Computed values

With PBEsol+D3(BJ), we obtain for HgPbSe2 [P-4m2, tetragonal] a cell volume V of 130.7 Å³ and a number of formula units Z of 1.